When Ti4Ni2O [Fd-3m] is calculated with vdW-DF3-opt2, the Ti spin magnetic moment m_s is 0.05 μB and the Ni spin magnetic moment m_s is 0.04 μB.